Computed values

At the r2SCAN meta-GGA level, the (11-21) face of hexagonal Ga3Au2PdMg3 (space group #189) (top layer half a layer of Pd, then 2 Au) shows an E_vac − E_F of 4.0 eV.
According to r2SCAN meta-GGA, the (110) face of monoclinic CuZr (space group #8) (top layer Cu, then Zr and Zr) has an E_vac − E_F of 4.1 eV.